First-principles data

We ran r2SCAN+U on Nb2VO4 [P1] and found that its cell volume V (Z = 3) is 268.2 Å³.
We ran r2SCAN meta-GGA on ordered Sn₀.₁₂₅Ge₀.₂₅Si₀.₆₂₅ [P3m1, trigonal] and found that its unit cell volume (8 atoms) is 178.7 Å³.
When BeB₁₂H₁₂ [I4/mcm, tetragonal] is calculated with r2SCAN meta-GGA, the cell volume V (Z = 4) is 1199 Å³.
When VTaAg₆S₈ [P4̄m2, tetragonal] is calculated with r2SCAN+rVV10, the cell volume V (16 atoms) is 425.1 Å³ and the volume per atom is 26.57 Å³.